First-principles data

Crystal; Space group; Theory; Energy relative to competing phases [meV per atom]
CuSi4P3; Pmm2; DFT (r2SCAN); 18